Task: estimate the hybrid DFT (HSE06) result for L10 PdCu.
Answer: density of states within about 0.2 eV of the Fermi energy 0.209 states/eV per atom and avg. Fermi velocity v_F 9.392 10⁵ m/s

Q: What does DFT (r2SCAN) give for Ta3Ti2W [Cmmm]?
A: The density of states within about 0.2 eV of the Fermi energy is 1.185 states/eV per atom.

Task: estimate the hybrid DFT (HSE06) result for TaW5Mo [Fmm2] ((001) plane strained biaxially by -3%).
Answer: density of states within about 0.2 eV of the Fermi energy 0.312 states/eV per atom, strain-induced change in total energy 48.91 meV atom⁻¹ and mean in-plane normal stress in the tension-positive convention -17.54 GPa

Task: estimate the DFT (LDA) result for Ta2W2Cu [I4/mmm].
Answer: density of states within about 0.2 eV of the Fermi energy 0.592 states/eV per atom

Q: What does DFT (PBEsol) give for TaCo2B2 [I4/mmm] ((110) biaxial strain, ε_∥ = -2.25%, ε_⊥ = 0)?
A: The density of states within about 0.2 eV of the Fermi energy is 0.549 states/eV per atom, the strain-induced change in total energy is 25.03 meV atom⁻¹ and the mean in-plane normal stress in the tension-positive convention is -20.11 GPa.

Task: estimate the SOGGA result for Co2Ti3Al3 [Pmmm] (same cell size and shape as Co2Cu3Al3).
Answer: density of states within about 0.2 eV of the Fermi energy 0.550 states/eV per atom

Q: What does r²SCAN+rVV10 give for Pb2Se3 [R-3c] ((0001) plane strained biaxially by -0.5%)?
A: The density of states within about 0.2 eV of the Fermi energy is 0.805 states/eV per atom, the strain-induced change in total energy is 0.239 meV atom⁻¹ and the mean in-plane normal stress in the tension-positive convention is -0.224 GPa.

Task: estimate the DFT (PBEsol) result for NaSnTe2 [I4/mcm].
Answer: density of states within about 0.2 eV of the Fermi energy 0.259 states/eV per atom

Q: What does DFT (LDA) give for BiSe2 [R-3m]?
A: The density of states within about 0.2 eV of the Fermi energy is 0.879 states/eV per atom.

Q: What does DFT (PBEsol) give for TiNiAl [P63/mmc]?
A: The density of states within about 0.2 eV of the Fermi energy is 0.734 states/eV per atom.

Task: estimate the hybrid DFT (HSE06) result for Ag8Pb [I4/mmm] (remark: doubtful: the k-mesh, or the interpolation on it, may be too coarse).
Answer: density of states within about 0.2 eV of the Fermi energy 0.197 states/eV per atom

Task: estimate the DFT (r2SCAN) result for a Sc2Mn3Ge(10-10) slab [P63/mmc] (4.2 Å thick).
Answer: density of states within about 0.2 eV of the Fermi energy 0.779 states/eV per atom, spin polarization near the Fermi level 34.07 % and maximum local spin moment 3.820 μ_B

Q: What does DFT (PBEsol) give for Ta2Se3 [P21/m] ((100) plane strained biaxially by -1.5%)?
A: The density of states within about 0.2 eV of the Fermi energy is 0.355 states/eV per atom, the strain-induced change in total energy is 5.427 meV atom⁻¹ and the mean in-plane normal stress in the tension-positive convention is -3.113 GPa.

Q: What does DFT (r2SCAN) give for MgY2Cu [P4mm] (on the lattice of MgY2Ag) (remark: doubtful: two programs disagree under PBEsol)?
A: The density of states within about 0.2 eV of the Fermi energy is 0.467 states/eV per atom, the maximum local spin moment is 0.487 μ_B, the direction-averaged Drude plasma frequency is 3.326 eV, the unscreened plasma frequency along c is 2.346 eV, the ρ_0λ averaged over transport directions is 24.18 10⁻¹⁶ Ω m² and the in-plane ρλ product is 19.54 10⁻¹⁶ Ω m².

Task: estimate the mBEEF result for Sc2SiSe [Cmcm].
Answer: density of states within about 0.2 eV of the Fermi energy 0.448 states/eV per atom

Q: What does revTPSS give for LuAgSi [P-62m]?
A: The density of states within about 0.2 eV of the Fermi energy is 0.150 states/eV per atom.

Task: estimate the AM05 result for W3Cr [Fm-3m].
Answer: density of states within about 0.2 eV of the Fermi energy 0.551 states/eV per atom

Q: What does HISS give for an YZnNiGe2(100) slab [I-4m2] (8.0 Å thick)?
A: The density of states within about 0.2 eV of the Fermi energy is 0.328 states/eV per atom.

Q: What does optB86b-vdW give for Ga3B2P3Sb2 [R3m] ((0001) plane strained biaxially by +1%)?
A: The density of states within about 0.2 eV of the Fermi energy is 0.107 states/eV per atom.

Q: What does hybrid DFT (HSE06) give for Ni4Au2Ag3 [C2/m]?
A: The density of states within about 0.2 eV of the Fermi energy is 0.265 states/eV per atom, the spin polarization near the Fermi level is -10.12 % and the maximum local spin moment is 1.031 μ_B.

Q: What does DFT (r2SCAN) give for PtAu5 [C2/m]?
A: The density of states within about 0.2 eV of the Fermi energy is 0.304 states/eV per atom.

Task: estimate the DFT (r2SCAN) result for a TaRh(101) slab [P4/mmm] (4.6 Å thick).
Answer: density of states within about 0.2 eV of the Fermi energy 1.199 states/eV per atom

Task: estimate the r²SCAN+D3(BJ)-ATM+SOC result for L21 ScCu2In ((001) plane strained biaxially by +1%).
Answer: density of states within about 0.2 eV of the Fermi energy 0.347 states/eV per atom, avg. Fermi velocity v_F 6.183 10⁵ m/s, strain-induced change in total energy 1.343 meV atom⁻¹ and mean in-plane normal stress in the tension-positive convention 1.322 GPa

Task: estimate the vdW-DF-cx+SOC result for RuZn [Pm-3m].
Answer: density of states within about 0.2 eV of the Fermi energy 1.367 states/eV per atom, maximum local spin moment 0.571 μ_B and magnitude of the largest atomic orbital magnetic moment 0.054 μ_B